Ti4InAlN2 (P-6m2)
functional: r2SCAN meta-GGA
heat of formation: -1.24 eV atom⁻¹

In3Ga4SbAs6 (R3m, no. 160)
functional: HSE06 hybrid DFT
remark: doubtful: it includes the strain energy of another functional's geometry
heat of formation: -0.37 eV atom⁻¹